{"compound": "ZnGaAlTe₂Se₂", "space_group": "#1", "method": "r2SCAN and r2SCAN+rVV10", "largest component of the Pockels tensor [pm/V]": 4.93, "max. electro-optic FOM (n³r) [pm/V]": 94.6, "largest n³r divided by the dielectric constant along the field [pm/V]": 9.46}
{"compound": "V₅Ge", "space_group": "#65", "system": "(010) face, 6.1 Å thin film", "method": "DFT (PBEsol)", "γ_surf [J/m^2]": 3.31}
{"compound": "EuBeH₄", "space_group": "#62", "method": "DFT (r2SCAN)", "magnetic moment per atom [μB per atom]": 1.17}
{"compound": "Sn(SO₃)₂", "space_group": "#14", "system": "N on the O site (NO), Wyckoff position 4e (0.37, 0.65, 0.58), at the chemical potential limit most favorable to the defect", "method": "r2SCAN with HSE06 band edges", "formation energy at the VBM for charge state +1 [eV]": 2.00, "formation energy at the VBM for charge state 0 [eV]": 2.90, "formation energy at the VBM for charge state -1 [eV]": 5.42}
{"compound": "2H-WS₂", "system": "W on the S site (WS)", "method": "hybrid DFT (HSE06)", "(0/+) defect level above the top of the valence band [eV]": 0.75, "(0/+) defect level below the bottom of the conduction band [eV]": 0.84, "(-/0) defect level above the top of the valence band [eV]": 1.13, "(-/0) defect level below the bottom of the conduction band [eV]": 0.46}
{"compound": "BaIr₂GaSn", "space_group": "#129", "method": "DFT (r2SCAN)", "d_NN(Ir–Ga) [angstrom]": 2.56, "d_NN(Ir–Sn) [angstrom]": 2.65, "d_NN(Ba–Ga) [angstrom]": 3.46}
{"compound": "Ba₂Pt₃ZnSn₄", "space_group": "#115", "method": "DFT (r2SCAN)", "d_NN(Pt–Sn) [angstrom]": 2.71, "d_NN(Zn–Sn) [angstrom]": 2.75, "d_NN(Ba–Pt) [angstrom]": 3.56}
{"compound": "VCr₂InB₄", "space_group": "#47", "method": "N12", "atomic volume [Å^3/atom]": 9.6}
{"compound": "Mg₅Rh₂AgIn₂", "space_group": "#127", "method": "DFT (r2SCAN)", "average QTAIM charge of Mg [e]": 1.47, "average QTAIM charge of Rh [e]": -2.40, "average QTAIM charge of Ag [e]": -1.77, "average QTAIM charge of In [e]": -0.40}
{"compound": "SrSiO₃", "space_group": "#167", "method": "DFT (r2SCAN)", "E_f [eV per atom]": -3.19, "measured": "SrSiO3 (C2/c): formation enthalpy = -371.2 kcal/mol (single crystal, 298 K)"}
{"compound": "VMoRu₂", "space_group": "#123", "system": "99Ru Mössbauer effect", "method": "DFT (r2SCAN)", "Ru IS vs. Ru metal [mm/s]": 0.08, "Ru quadrupole interaction eQV_zz [mm/s]": -0.01, "principal EFG component V_zz at the Ru site [×10²¹ V/m²]": -0.125, "EFG asymmetry parameter η at the Ru site": 0.00}
{"compound": "LaMnC", "space_group": "P4/nmm", "method": "DFT (r2SCAN)", "r²SCAN-calculated μ_0M_s [T]": 0.38}
{"compound": "Ca₂Sb", "space_group": "#139", "system": "H at an interstitial site (Hᵢ), at the allowed chemical potentials that minimize its formation energy", "method": "r2SCAN+rVV10 with HSE06 band edges", "remark": "further charges may be stable", "formation energy with the Fermi level at midgap [eV]": 0.20}
{"compound": "Zn₂VN₃", "space_group": "#36", "method": "DFT (r2SCAN)", "atomic volume [Å^3/atom]": 11.5}
{"compound": "Mg₆NiO₈", "space_group": "#225", "method": "r2SCAN+U shifted to the HSE06 gap", "energy at which direct absorption first reaches 10 per micrometre [eV]": 3.67, "linear absorption coefficient (direct transitions, 589 nm) [per μm]": 0.00, "theoretical maximum power conversion efficiency of a 0.5 μm thick solar cell from direct absorption [%]": 0.9}
{"compound": "Sr₂Y₂LiAgSe₆", "space_group": "#38", "method": "DFT (r2SCAN)", "minimum optical phonon frequency ω_min at the Γ point (imaginary modes negative) [cm^-1]": 40.71}
{"compound": "wilkmanite (Ni3Se4)", "space_group": "C2/m", "method": "DFT (r2SCAN)", "Ni-3d N(E_F) per eV per Ni atom": 0.35, "Se-4p N(E_F) per eV per Se atom": 0.43}
{"compound": "SrAu₃Ga₃", "space_group": "#59", "method": "DFT (r2SCAN)", "resistivity × MFP, worst axis [×10⁻¹⁶ Ω m²]": 21.8}
{"compound": "Fe₀.₆₂Nb₀.₁₂B₀.₂₆ metallic glass", "method": "DFT (r2SCAN)", "remark": "a learned potential made the glass", "specific mass [g/cc]": 7.42}
{"compound": "La₄NiPd₃", "space_group": "#25", "method": "DFT (r2SCAN)", "density of states at the Fermi energy [per eV per atom]": 0.70}
{"compound": "SrCu₃Si", "space_group": "#129", "method": "SevenNet-0 (machine-learned potential)", "atomic volume [Å^3/atom]": 17.7}
{"compound": "Sc₂PdAl₃", "space_group": "#166", "method": "DFT (r2SCAN)", "principal EFG component V_zz at the Sc site [×10²¹ V/m²]": 0.61, "EFG asymmetry parameter η at the Sc site": 0.00, "modulus of the scandium nuclear quadrupole coupling e²Qq/h [MHz]": 3.22, "maximum scandium nuclear quadrupole resonance (NQR) frequency [MHz]": 0.690, "principal EFG component V_zz at the Pd site [×10²¹ V/m²]": 2.57, "EFG asymmetry parameter η at the Pd site": 0.00}
{"compound": "Te", "space_group": "#148", "system": "at 1.5 gigapascals", "method": "PET-OMAD-S (machine-learned potential)", "minimum optical phonon frequency ω_min at the Γ point (imaginary modes negative) [cm^-1]": 67.90}
{"compound": "Cd₃SSe₂", "space_group": "#156", "system": "In on the Cd site (InCd) (site 3 of 6), substituted fraction x = 1/18", "method": "DFT (r2SCAN)", "substitution energy [eV]": 0.92}
{"compound": "MgV₂O₂F₆", "space_group": "#1", "method": "r2SCAN+U", "DOS effective mass m_d* of the conduction band [mₑ]": 4.9, "effective density of states in the conduction band at 300 K [cm^-3]": 2.7e+20, "CB1–CB2 separation within the CBM spin channel [eV]": 0.87, "energy of the opposite-spin conduction band minimum above the CBM [eV]": 0.86, "hole effective mass [mₑ]": 26, "DOS effective mass m*_DOS (holes) [mₑ]": 18}
{"compound": "Ba₃SiO", "space_group": "#62", "method": "r2SCAN+SOC", "remark": "The undoped crystal's own electrons and holes change the coefficient by 10 μV/K or more up to 10¹⁹ per cm³ at 600 K and up to 10²⁰ at 900 K, and the second set's often at heavier doping and lower temperature too. Those values, of which some even have their sign reversed, hang on the gap, and on giving electrons and holes the same relaxation time. r2SCAN usually makes a gap too narrow. HSE06 gives these bands a gap of 0.60 eV", "undoped electrical conductivity over relaxation time along the a axis at 300 K [×10¹⁸ per Ω m s]": 0.00048, "undoped electrical conductivity over relaxation time along the a axis at 600 K [×10¹⁸ per Ω m s]": 0.092, "undoped electrical conductivity over relaxation time along the a axis at 900 K [×10¹⁸ per Ω m s]": 0.74, "intrinsic σ/τ along b at 300 K [×10¹⁸ per Ω m s]": 0.00090, "intrinsic σ/τ along b at 600 K [×10¹⁸ per Ω m s]": 0.14, "intrinsic σ/τ along b at 900 K [×10¹⁸ per Ω m s]": 0.90}
{"compound": "NiPt5", "space_group": "P4/mmm", "system": "(100) surface, ending in half a plane of NiPt2 over 3 Pt", "method": "DFT (r2SCAN)", "displacement of surface nickel atoms away from the middle of the slab [angstrom]": -0.14, "displacement of surface platinum atoms away from the middle of the slab [angstrom]": -0.40}
{"compound": "Hf2BiP", "space_group": "P63/mmc", "method": "DFT (r2SCAN)", "ε_2^inter(3 eV)": 16, "ε_2^inter(5 eV)": 9.1}
{"compound": "NaGaSn₇", "space_group": "#156", "method": "r2SCAN+rVV10", "shear modulus of elasticity [GPa]": 27, "Young's modulus [GPa]": 67}
{"compound": "Mg₂Ge (111) covered by NbAs (103)", "method": "r2SCAN+rVV10", "shortest film–substrate distance [angstrom]": 2.51, "interfacial dipole shift [eV]": 1.76}
{"compound": "BAs (111)B covered by Cu (111)", "method": "r2SCAN+rVV10", "remark": "this method failed a lab check: work of separation", "W_sep [J/m^2]": 2.04}
{"compound": "SrAg₃Mn₄O₁₂", "space_group": "#204", "method": "r2SCAN+U", "maximum manganese nuclear quadrupole resonance (NQR) frequency [MHz]": 1.67, "principal EFG component V_zz at the O site [×10²¹ V/m²]": -12.1, "EFG asymmetry parameter η at the O site": 0.15, "modulus of the oxygen nuclear quadrupole coupling e²Qq/h [MHz]": 7.46, "maximum oxygen nuclear quadrupole resonance (NQR) frequency [MHz]": 2.23}